Calculated properties

We ran r²SCAN on the 121Sb Mössbauer parameters of pyrochlore NaSbO$_3$ and found that its Sb isomer shift relative to InSb is 8.64 mm/s, its nuclear quadrupole coupling constant of antimony is -0.36 mm/s, its zz component of the Sb electric-field-gradient tensor in its principal axis system is 0.83 ×10²¹ V/m² and its EFG asymmetry (Sb) is 0.00. When the 121Sb Mössbauer parameters of rhombohedral AuSbS$_2$ (space group #166) is calculated with r²SCAN+rVV10, the Sb isomer shift relative to InSb is -9.18 mm/s, the nuclear quadrupole coupling constant of antimony is -0.54 mm/s, the zz component of the Sb electric-field-gradient tensor in its principal axis system is 1.24 ×10²¹ V/m² and the EFG asymmetry (Sb) is 0.00. We ran r²SCAN+rVV10 on the 121Sb Mössbauer parameters of rhombohedral Ba$_3$Sb$_2$ (space group #167) and found that its Sb isomer shift relative to InSb is 1.01 mm/s, its nuclear quadrupole coupling constant of antimony is -0.84 mm/s, its zz component of the Sb electric-field-gradient tensor in its principal axis system is 1.93 ×10²¹ V/m² and its EFG asymmetry (Sb) is 0.00. We ran r²SCAN+rVV10 on the 121Sb Mössbauer parameters of monoclinic SbS$_6$IF$_6$ (space group #13) and found that its Sb isomer shift relative to InSb is 9.91 mm/s, its nuclear quadrupole coupling constant of antimony is 0.60 mm/s, its zz component of the Sb electric-field-gradient tensor in its principal axis system is -1.37 ×10²¹ V/m² and its EFG asymmetry (Sb) is 0.67.